First-principles data

Task: estimate the r²SCAN result for CuIrNbNi4Te2 in C2/m.
Answer: bulk modulus 125 GPa